We ran r²SCAN on Zr5NiZn4 in P4/mmm and found that its conventional cell volume is 179.7 Å³ and its number of formula units Z is 1. When monoclinic lanthanum bismuth oxide (LaBi3O8) in #8 is calculated with MACE-MPA-0 (machine-learned potential), the cell volume V is 371.5 Å³, the number of formula units Z is 2 and the volume per atom is 15.48 Å³. When orthorhombic Tm-Os compound Tm3Os in #62 is calculated with r²SCAN, the unit cell volume (16 atoms) is 400.3 Å³. We ran r²SCAN on tetragonal lithium nickel thorium nitride (LiNi15Th16N32) in #87 and found that its unit cell volume (Z = 2) is 1637 Å³. When monoclinic lithium aluminum gallium oxide (Li3Al2GaO6) in #12 is calculated with r²SCAN+D4, the unit cell volume is 196.5 Å³ and the number of formula units Z is 2. When NiCu2Si in Fmmm is calculated with r²SCAN, the volume of the conventional unit cell (16 atoms) is 178.3 Å³ and the volume per atom is 11.15 Å³. When tetragonal Y-Ag compound YAg2 in #139 is calculated with PBEsol, the unit cell volume (6 atoms) is 123.1 Å³. We ran r²SCAN on orthorhombic La-Cu compound La2Cu in #63 and found that its cell volume V is 361.1 Å³ and its number of formula units Z is 4. When tetragonal barium magnesium oxide (BaMg2O3) in #139 is calculated with r²SCAN, the volume of the unit cell (Z = 2) is 159.5 Å³. We ran r²SCAN+rVV10 on trigonal KLa7Pt2Rh2Te6 in #164 and found that its unit cell volume is 549.9 Å³ and its number of atoms in the cell is 18. We ran PBEsol on tetragonal strontium lead zirconium oxide (Sr2PbZrO6) in #123 and found that its unit cell volume is 145.8 Å³ and its number of formula units Z is 1. We ran r²SCAN+rVV10 on monoclinic chromium tribromide and found that its cell volume V is 425.4 Å³ and its number of formula units Z is 4.